Calculated properties

Crystal; Space group; Method; Result
HfGeSi4N8; #6; DFT-PBEsol; "unit cell volume 165.6 Å³; number of formula units Z 1; volume per atom 11.83 Å³"
RuPd3; Pm-3m; DFT-r2SCAN; "unit-cell volume 58.28 Å³; number of atoms in the cell 4; volume per atom 14.57 Å³"
Mn2Pd5Ga; #55; DFT-r2SCAN; "volume of the conventional unit cell 235.4 Å³; number of formula units Z 2; volume per atom 14.71 Å³"
In3SbSe6; C2/m; r2SCAN+rVV10; conventional cell volume (Z = 4) 1114 Å³
Hg2STe; #115; r2SCAN+rVV10; volume of the unit cell (4 atoms) 120.9 Å³
Hg3Cd2Te5; #156; r2SCAN+rVV10; unit-cell volume (60 atoms) 2081 Å³
MgZn2BeO4; #121; DFT-r2SCAN; "unit cell volume 165.3 Å³; number of atoms in the cell 16; volume per atom 10.33 Å³"
Ca3ScAlSb4; #55; DFT-r2SCAN; "volume of the conventional unit cell 1059 Å³; number of atoms in the cell 36; volume per atom 29.41 Å³"